Computed values

We ran LDA on LiBa2AgAs2 in #187 and found that its conventional cell volume is 154.8 Å³, its number of atoms in the cell is 6 and its volume per atom is 25.81 Å³. We ran rVV10 on Hg3SbAs2P3 in #8 and found that its conventional cell volume (Z = 2) is 491.5 Å³. We ran r2SCAN+U on LaCo2F7 in #8 and found that its unit-cell volume is 245.4 Å³ and its number of atoms in the cell is 20. When marcasite-type ruthenium dinitride is calculated with MACE-MPA-0 (machine-learned potential), the conventional cell volume (Z = 2) is 56.35 Å³. When InGaN2 in Pmn21 is calculated with GFN1-xTB (tight binding), the cell volume is 119.2 Å³ and the number of formula units Z is 2. When Ti2H3 in P-4m2 is calculated with PBEsol, the conventional cell volume is 40.60 Å³ and the number of formula units Z is 1. When Zr2Nb4TaMoGe4 in I4mm is calculated with HSE06, the unit cell volume is 418.8 Å³ and the number of formula units Z is 2. We ran vdW-DF3-opt2 on Cd2SiTe4 in #82 and found that its unit cell volume is 450.1 Å³ and its number of formula units Z is 2.